{"formula": "RbYVCl6", "sg": "P-31c, #163", "xc": "r2SCAN+U+rVV10", "closest V–Cl contact distance [Å]": 2.51, "closest Y–Cl contact distance [Å]": 2.64, "closest Rb–Cl contact distance [Å]": 3.23}
{"formula": "NiZrTe2", "sg": "Cmce, #64", "xc": "r2SCAN+rVV10", "density of states at the Fermi energy including spin-orbit interaction [per eV per atom]": 0.18}
{"formula": "Co2SbAsS2", "sg": "P2_1, #4", "xc": "HISS", "lowest zone-centre optic mode frequency (negative when imaginary) [1/cm]": 137.5}
{"formula": "C16H14N4O5", "sg": "P-1", "xc": "r2SCAN+rVV10", "distance to the convex hull [meV atom⁻¹]": 207, "cohesive energy per atom [eV per atom]": 5.15, "density [g/cc]": 1.56}
{"formula": "Zr3CSbN", "sg": "P-3m1, #164", "xc": "r2SCAN", "average Zr Bader charge [e]": 1.73, "average C Bader charge [e]": -2.12, "average Sb Bader charge [e]": -1.09, "average N Bader charge [e]": -1.97}
{"formula": "ordered W0.5Mo0.5O3", "sg": "R3m, #160", "case": "under biaxial strain of -1% in the (0001) plane", "xc": "MS2", "conduction-band effective mass [m0]": 0.81}
{"formula": "LaCo4Ge4", "sg": "I4/m", "xc": "r2SCAN", "5d-projected electron count per La site in the occupied bands": 2.2, "EF-referenced center of mass of the occupied La 5d partial DOS [eV]": -2.90, "4f-projected electron count per La site in the occupied bands": 0.2, "EF-referenced center of mass of the occupied La 4f partial DOS [eV]": -1.64, "3d-projected electron count per Co site in the occupied bands": 7.9, "EF-referenced center of mass of the occupied Co 3d partial DOS [eV]": -2.16}
{"formula": "ZnVN2", "sg": "Pna2_1, #33", "xc": "r2SCANh", "E_f [eV per atom]": -0.72}
{"formula": "chalcopyrite copper aluminum diselenide", "case": "interstitial Al", "xc": "r2SCAN with HSE06 band edges", "(+/−) transition level above the valence band [eV]": 1.91, "(+/−) transition level below the conduction band [eV]": 0.37}
{"formula": "β-Ta2N(10-10)/rhombohedral Ga2O3(01-12) stack", "xc": "r2SCAN+rVV10", "remark": "this method failed a lab check: work of separation", "W_sep [J/m2]": 3.06}
{"formula": "Rb2LaNb2O7Cl", "sg": "P4/mmm", "case": "holes", "xc": "r2SCAN + SOC", "maximum PF/τ at 300 K [×10¹⁰ W/(m K² s)]": 27, "maximum PF/τ at 600 K [×10¹⁰ W/(m K² s)]": 42, "maximum PF/τ at 900 K [×10¹⁰ W/(m K² s)]": 49}
{"formula": "Fe2Pt", "sg": "Fd-3m, #227", "xc": "PBEsol", "density [g/cc]": 13.80, "mean nearest-neighbour distance [Å]": 2.490, "unit-cell edge length a [Å]": 6.659, "average of the 16 shortest interatomic distances from the Pt site [Å]": 2.792}
{"formula": "VIrSn", "sg": "F-43m, #216", "xc": "HSE06", "conduction-band effective mass [m0]": 0.49}
{"formula": "C11b Cr2Al", "case": "[100] axis strained uniaxially by -2%", "xc": "HSE06", "lowest zone-centre optic mode frequency (negative when imaginary) [1/cm]": 259.0}
{"formula": "MoIrSi", "sg": "Imma, #74", "case": "using the MoIrAl cell parameters", "xc": "PBEsol", "electronic DOS in a window of about ±0.2 eV centered on the Fermi energy [states/eV per atom]": 0.562, "ħω_p (directional average) [eV]": 4.529, "orientation-averaged ρλ product [10⁻¹⁶ Ω m²]": 11.58}
{"formula": "ZrSnF6", "sg": "Cmme", "xc": "r2SCAN and r2SCAN+rVV10", "remark": "has imaginary modes", "optical dielectric constant": 3.04, "refractive index (RI)": 1.74, "optical anisotropy Δn": 0.067, "optical reflectivity at photon energies below Eg": 0.074, "high-frequency polarizability α∞ [Å³ per formula unit]": 10.7, "highest polar longitudinal optical phonon frequency [1/cm]": 600}